Calculated properties

MACE-MPA-0 (machine-learned potential) run on Ru2SrBaO6 (#44) finished: volume of the conventional unit cell (20 atoms) = 260.2 Å³